SG4 run on BaCoGa6 (P4/mmm) finished: volume of the unit cell = 148.7 Å³, number of formula units Z = 1, volume per atom = 18.59 Å³
rSCAN run on In2N6Sc3Y (Amm2) finished: volume of the unit cell = 297.9 Å³, number of atoms in the cell = 24
r2SCAN+rVV10 run on GeSb4Se7 (P-3m1) finished: volume of the unit cell = 315.2 Å³, number of atoms in the cell = 12
r2SCAN+rVV10 run on NbS6SiSn2 (P1) finished: volume of the unit cell (Z = 4) = 905.2 Å³
r²SCAN run on LiOsWO6 (P-421m) finished: volume of the unit cell = 194.8 Å³, number of formula units Z = 2
r²SCAN run on Sc8C3S4F (R-3m) finished: volume of the unit cell (hexagonal axes, Z = 3) = 730.6 Å³, volume per atom = 15.22 Å³
PBEsol run on CoMoNbRu (Pmmm) finished: volume of the unit cell (4 atoms) = 55.83 Å³
PBE run on CsI3 (Pnma) finished: volume of the unit cell = 856.6 Å³, number of atoms in the cell = 16
r²SCAN run on Al2B2GaSb5 (R3m) finished: volume of the unit cell (hexagonal axes, Z = 6) = 1487 Å³
PBEsol run on Hf2O8SiZr (Pmm2) finished: volume of the unit cell = 125.3 Å³, number of atoms in the cell = 12, volume per atom = 10.44 Å³
r²SCAN run on N4Na2PV (I-4) finished: volume of the unit cell = 197.8 Å³, number of formula units Z = 2
r²SCAN run on Al3Ge3Nb2Ni4 (I4/mmm) finished: volume of the unit cell (24 atoms) = 322.0 Å³
PBE run on InMg2Sn (Cmmm) finished: volume of the unit cell (8 atoms) = 191.0 Å³
r²SCAN run on CGd2Ge2Sc2 (I4/mmm) finished: volume of the unit cell (Z = 2) = 296.0 Å³
PET-OMAD-S (machine-learned potential) run on B1 NY finished: volume of the unit cell (Z = 4) = 114.4 Å³, volume per atom = 14.30 Å³
WC run on MnRu3Ta2 (P4/mmm) finished: volume of the unit cell = 89.51 Å³, number of atoms in the cell = 6
HSE06 run on HfTa3Cr8 (P-4m2) finished: volume of the unit cell (12 atoms) = 164.3 Å³
HSE06 run on Cd4S2SeTe (I-42m) finished: volume of the unit cell = 915.7 Å³, number of atoms in the cell = 32
r2SCAN+U+rVV10 run on Ni3O5Sn (Pc) finished: volume of the unit cell (Z = 8) = 727.2 Å³
LDA run on CdCs2I6Pb (Fm-3m) finished: volume of the unit cell (40 atoms) = 1704 Å³
r2SCAN+rVV10 run on Ga3Mo3Se11W (P321) finished: volume of the unit cell = 813.6 Å³, number of atoms in the cell = 36, volume per atom = 22.60 Å³
r²SCAN run on CoIr2Ni3Pd2Si4 (Amm2) finished: volume of the unit cell = 295.9 Å³, number of formula units Z = 2
PET-OMat-S (machine-learned potential) run on InN2Sc (Pm) finished: volume of the unit cell = 147.4 Å³, number of atoms in the cell = 12, volume per atom = 12.28 Å³
PET-OMAD-S (machine-learned potential) run on CuRu3Ti4 (C2/m) finished: volume of the unit cell = 451.1 Å³, number of atoms in the cell = 32
r2SCAN+D3(BJ) run on GeInS3 (C2/m) finished: volume of the unit cell = 452.6 Å³, number of formula units Z = 4
r2SCAN-L run on CdCuSc3Si2Zn2 (Amm2) finished: volume of the unit cell (18 atoms) = 306.7 Å³, volume per atom = 17.04 Å³
r2SCAN+U run on Mg4Ni2O8Si (I4/mmm) finished: volume of the unit cell = 285.0 Å³, number of formula units Z = 2, volume per atom = 9.500 Å³
r²SCAN run on CsPbIF2 (P4/mmm) finished: volume of the unit cell (5 atoms) = 162.8 Å³, volume per atom = 32.57 Å³
PBEsol run on AlO4Ta (Cmc2_1) finished: volume of the unit cell = 286.0 Å³, number of formula units Z = 4
r²SCAN run on Ti6Al2O (Fm-3m) finished: volume of the unit cell = 539.6 Å³, number of atoms in the cell = 36
OFR2 run on Cr2CN (P-6m2) finished: volume of the unit cell (Z = 1) = 32.47 Å³, volume per atom = 8.119 Å³
optPBE-vdW run on As2BePb2Sb2Zn (P1) finished: volume of the unit cell (Z = 1) = 233.8 Å³